When KLa2Th2Ni4 in Immm is calculated with r2SCAN+rVV10, the unit cell volume (18 atoms) is 473.6 Å³.
We ran MACE-MPA-0 (machine-learned potential) on N4Zr3 in I-43d and found that its volume of the conventional unit cell is 457.8 Å³ and its number of atoms in the cell is 28.
We ran PET-MAD-S 1.6 (machine-learned potential) on F6HfRb2 in P-3m1 and found that its conventional cell volume is 153.0 Å³ and its number of atoms in the cell is 9.
We ran r²SCAN on La7Nb24O72Pd in P1 and found that its unit cell volume is 1460 Å³ and its number of atoms in the cell is 104.
When AlCuS2 in R-3m is calculated with r²SCAN, the unit-cell volume (hexagonal axes) is 222.0 Å³ and the number of formula units Z is 3.
When Co8Hf2ScTa in R3m is calculated with r²SCAN, the volume of the conventional unit cell (hexagonal axes, 36 atoms) is 481.3 Å³ and the volume per atom is 13.37 Å³.
We ran GGA-PBE on AlGaN2 in P3m1 and found that its unit-cell volume (8 atoms) is 89.57 Å³.
We ran r²SCAN on ReSiTi in P-62m and found that its unit-cell volume (Z = 3) is 128.4 Å³.
We ran MACE-MPA-0 (machine-learned potential) on AuCo6In4Sn in P3m1 and found that its unit-cell volume (Z = 1) is 199.0 Å³ and its volume per atom is 16.58 Å³.
We ran optB86b-vdW on TaC in P63/mmc and found that its conventional cell volume is 52.37 Å³ and its number of formula units Z is 2.
When Cs2H4Sr in I4/mmm is calculated with r²SCAN, the unit cell volume (14 atoms) is 367.3 Å³.
When Au2Ge2MgSr in P-3m1 is calculated with r²SCAN, the volume of the unit cell is 127.1 Å³ and the number of atoms in the cell is 6.
We ran PET-MAD-S 1.6 (machine-learned potential) on ordered Zn0.5Cd0.5S0.5Se0.25Te0.25 in Pm and found that its unit cell volume is 202.8 Å³ and its number of atoms in the cell is 8.
We ran PBE+D4 on BiCuMg in P4/nmm (remark: doubtful: the cell isn't fully relaxed) and found that its conventional cell volume (6 atoms) is 128.6 Å³ and its volume per atom is 21.43 Å³.
We ran HSE on Cl3Cs2I3Zr in Fmm2 and found that its conventional cell volume is 1507 Å³, its number of atoms in the cell is 36 and its volume per atom is 41.87 Å³.
When Hf2O3 in C2/m is calculated with HSE12, the volume of the conventional unit cell (Z = 4) is 257.3 Å³.
We ran r2SCAN+rVV10 on Cs2O2Pb in P-1 and found that its volume of the conventional unit cell is 555.0 Å³ and its number of formula units Z is 4.
When LiInPCl in R3m is calculated with PBE+D3, the unit-cell volume (hexagonal axes) is 290.9 Å³ and the number of atoms in the cell is 12.
When ordered Al0.5Ga0.5As in P-4m2 is calculated with GFN1-xTB (tight binding), the volume of the conventional unit cell (12 atoms) is 273.7 Å³.
When CCa3O in Pm-3m is calculated with GGA-PBE, the volume of the unit cell is 92.85 Å³, the number of formula units Z is 1 and the volume per atom is 18.57 Å³.
We ran r2SCAN+rVV10 on NdRb3Te6Tm2 in C2/m and found that its volume of the unit cell is 883.7 Å³ and its number of formula units Z is 2.
When GeSi5 in I-4m2 is calculated with SevenNet-0 (machine-learned potential), the unit-cell volume is 250.7 Å³ and the number of formula units Z is 2.
When FInO5Te2 in C2221 is calculated with r²SCAN, the unit cell volume is 1063 Å³ and the number of formula units Z is 8.
When InPb3Pd12 in Im-3m is calculated with MACE-MPA-0 (machine-learned potential), the unit cell volume is 554.7 Å³ and the number of atoms in the cell is 32.